DFT results

1. LaRu₂As₂ [I4/mmm]: PET-OMAD-S (machine-learned potential) minimum optical phonon frequency ω_min at the Γ point (imaginary modes negative) 88.82 1/cm, directionally averaged linear coefficient of thermal expansion (CTE) at 300 K 17.11 ppm/K, heat-capacity-weighted average of the mode Grüneisen parameters at 300 K 2.690, Cp(300 K) 122.35 J/(mol K), standard entropy at 298.15 K 177.20 J/(mol K)
2. PuAm₆O₁₂ [R3̄]: DFT-r2SCAN E above hull 0.0 meV atom⁻¹, E_coh 5.96 eV atom⁻¹, D(EF) 0.55 per eV per atom, γ_band 24.5 mJ/(mol K²), crystallographic density Dx 11.03 g/cm³, formation energy per atom including spin-orbit coupling -3.348 eV atom⁻¹
3. Cs6K3AlSb4 [P63/mmc]: r2SCAN+rVV10 CV,m at 50 K 234 J/(mol K), CV,m at 100 K 304 J/(mol K), CV,m at 200 K 335 J/(mol K), CV,m at 298 K 343 J/(mol K), CV,m at 600 K 347 J/(mol K), CV,m at 1000 K 349 J/(mol K)
4. BaSnSb₂ [I4/mcm]: r2SCAN+rVV10 E above hull 7 meV atom⁻¹, E_coh 3.49 eV atom⁻¹, D(EF) 0.15 per eV per atom, γ_band 1.40 mJ/(mol K²), crystallographic density Dx 6.20 g/cm³, formation energy per atom including spin-orbit coupling -0.675 eV atom⁻¹
5. Y7Cu2Te2 [Imm2]: DFT-r2SCAN E above hull 0.0 meV atom⁻¹, E_coh 4.42 eV atom⁻¹, D(EF) 0.64 per eV per atom, γ_band 16.5 mJ/(mol K²), crystallographic density Dx 5.56 g/cm³, formation energy per atom including spin-orbit coupling -0.670 eV atom⁻¹
6. Sc₂SbTe [P4/mmm]: DFT-r2SCAN minimum optical phonon frequency ω_min at the Γ point (imaginary modes negative) 61.69 1/cm, directionally averaged linear coefficient of thermal expansion (CTE) at 300 K 12.90 ppm/K, in-plane (⊥ c) coefficient of linear thermal expansion at 300 K 13.21 ppm/K, linear thermal expansivity along c at 300 K 12.29 ppm/K, heat-capacity-weighted average of the mode Grüneisen parameters at 300 K 1.702, Cp(300 K) 98.88 J/(mol K)
7. Ca₃Au₈Ga₃ [C2/m]: DFT-r2SCAN E above hull 10 meV atom⁻¹, E_coh 3.63 eV atom⁻¹, D(EF) 0.34 per eV per atom, γ_band 11.3 mJ/(mol K²), crystallographic density Dx 11.26 g/cm³, formation energy per atom including spin-orbit coupling -0.633 eV atom⁻¹
8. Cs₂KCrF₆ [Fm3̄m]: r2SCAN, quasi-harmonic to first order, at constant pressure, with the electrons' part, if any r2SCAN isobaric heat capacity at 300 K 229 J/(mol K)
9. Fr8AmO6 [R-3]: r2SCAN+rVV10 E above hull 40 meV atom⁻¹, D(EF) 0.09 per eV per atom, γ_band 3.3 mJ/(mol K²), crystallographic density Dx 7.89 g/cm³
10. BaCuGe [P6̄m2]: DFT-r2SCAN E above hull 67 meV atom⁻¹, E_coh 3.68 eV atom⁻¹, D(EF) 0.70 per eV per atom, γ_band 4.92 mJ/(mol K²), crystallographic density Dx 5.83 g/cm³
11. BaSr₂InO [P4/mmm]: r2SCAN+rVV10 E above hull 29 meV atom⁻¹, E_coh 3.78 eV atom⁻¹, D(EF) 0.54 per eV per atom, γ_band 6.35 mJ/(mol K²), crystallographic density Dx 5.00 g/cm³
12. ZrSe [Pnma]: DFT-r2SCAN vib. entropy (50 K) 4.4 J/(mol K), vib. entropy (100 K) 19.4 J/(mol K), vib. entropy (200 K) 46.2 J/(mol K), vib. entropy (298 K) 64.4 J/(mol K), vib. entropy (600 K) 98.2 J/(mol K), vib. entropy (1000 K) 123.4 J/(mol K)
13. CoIr4Zn [P4/mmm]: PBEsol+DMFT Sommerfeld coefficient 26.508 mJ/(mol K²)
14. Ru₅Rh₃ [Im3̄m], with the lattice vectors of Ru₅Co₃: PBEsol+DMFT Sommerfeld coefficient 61.440 mJ/(mol K²)
15. Mo₂C [Pnnm], with the lattice vectors of Nb₂C: PBEsol+DMFT Sommerfeld coefficient 4.947 mJ/(mol K²) [observed: unstrained Mo2C (alpha-Mo2C, orthorhombic, Pbcn): Sommerfeld coefficient 6.81 mJ/(mol K²) (polycrystal, nominal composition Mo0.65C0.35, calorimetry)]
16. MnRh5Ir2 [I4/mmm]: DFT-r2SCAN E above hull 14 meV atom⁻¹, E_coh 5.70 eV atom⁻¹, D(EF) 0.91 per eV per atom, γ_band 17.12 mJ/(mol K²), crystallographic density Dx 14.27 g/cm³, formation energy per atom including spin-orbit coupling -0.126 eV atom⁻¹
17. non-crystalline Si₁₇.₉La₇.₅B₆.₈Ge₃.₆O₆₄.₃: r2SCAN+rVV10 (remark: a learned potential made the glass) S_vib(300 K) 2.01 k_B per atom, vibrational zero-point energy 95.8 meV atom⁻¹
18. Ca₆Mg₂P [Fm3̄m]: DFT-r2SCAN E above hull 81 meV atom⁻¹, E_coh 2.48 eV atom⁻¹, D(EF) 0.77 per eV per atom, γ_band 16.38 mJ/(mol K²), crystallographic density Dx 1.66 g/cm³
19. V₂Si [I4/mcm]: PBEsol+DMFT Sommerfeld coefficient 10.113 mJ/(mol K²)
20. Ta₅Fe [P4/mmm], ε_biax = +2.4% in the (100) plane: PBEsol+DMFT Sommerfeld coefficient 16.446 mJ/(mol K²)
21. Ni₅InSe [P4/mmm]: DFT-r2SCAN E above hull 118 meV atom⁻¹, E_coh 4.10 eV atom⁻¹, D(EF) 0.62 per eV per atom, γ_band 10.15 mJ/(mol K²), crystallographic density Dx 8.92 g/cm³
22. Ni₅Co₂Sn [I4/mmm], at a pressure of 10 GPa: PBEsol+DMFT Sommerfeld coefficient 114.40 mJ/(mol K²)
23. RhPdO₂ [R3̄m], -1.6% [0001] uniaxial strain: PBEsol+DMFT Sommerfeld coefficient 1.820 mJ/(mol K²)
24. non-crystalline Si₂₅.₈Li₁₀.₂Na₄.₉O₅₉.₁: r2SCAN+rVV10 (remark: a learned potential made the glass) S_vib(300 K) 1.86 k_B per atom, vibrational zero-point energy 94.9 meV atom⁻¹
25. C14 Laves phase HoRe₂: DFT-r2SCAN vib. entropy (50 K) 13.2 J/(mol K), vib. entropy (100 K) 43.5 J/(mol K), vib. entropy (200 K) 88.2 J/(mol K), vib. entropy (298 K) 116.4 J/(mol K), vib. entropy (600 K) 168.0 J/(mol K), vib. entropy (1000 K) 205.8 J/(mol K)
26. FeRh₁₄Cu [Amm2]: DFT-r2SCAN E above hull 45 meV atom⁻¹, E_coh 5.28 eV atom⁻¹, D(EF) 1.26 per eV per atom, γ_band 47.5 mJ/(mol K²), crystallographic density Dx 11.93 g/cm³
27. Ge₂ON₂ [Imm2]: DFT-r2SCAN vib. entropy (50 K) 4.0 J/(mol K), vib. entropy (100 K) 17.5 J/(mol K), vib. entropy (200 K) 50.0 J/(mol K), vib. entropy (298 K) 79.0 J/(mol K), vib. entropy (600 K) 147.5 J/(mol K), vib. entropy (1000 K) 206.0 J/(mol K)
28. Pd₅Au [Cmmm]: DFT-r2SCAN E above hull 5 meV atom⁻¹, E_coh 4.02 eV atom⁻¹, D(EF) 1.37 per eV per atom, γ_band 19.38 mJ/(mol K²), crystallographic density Dx 13.13 g/cm³, formation energy per atom including spin-orbit coupling -0.039 eV atom⁻¹
29. Ba₆Rh₅O₁₆ [Cmce]: DFT-r2SCAN E above hull 0.0 meV atom⁻¹, E_coh 5.10 eV atom⁻¹, D(EF) 0.25 per eV per atom, γ_band 15.9 mJ/(mol K²), crystallographic density Dx 6.67 g/cm³
30. CrTiTaO6 [P42nm]: r2SCAN+U CV,m at 50 K 18.0 J/(mol K), CV,m at 100 K 54.9 J/(mol K), CV,m at 200 K 125.1 J/(mol K), CV,m at 298 K 164.7 J/(mol K), CV,m at 600 K 206.1 J/(mol K), CV,m at 1000 K 217.8 J/(mol K)
31. Sr₆CaZr(BO₃)₆ [R3̄]: DFT-r2SCAN vib. entropy (50 K) 48 J/(mol K), vib. entropy (100 K) 176 J/(mol K), vib. entropy (200 K) 426 J/(mol K), vib. entropy (298 K) 624 J/(mol K), vib. entropy (600 K) 1062 J/(mol K), vib. entropy (1000 K) 1430 J/(mol K)
32. MgSi(BO3)2 [R-3]: DFT-r2SCAN CV,m at 50 K 4 J/(mol K), CV,m at 100 K 28 J/(mol K), CV,m at 200 K 92 J/(mol K), CV,m at 298 K 138 J/(mol K), CV,m at 600 K 204 J/(mol K), CV,m at 1000 K 230 J/(mol K)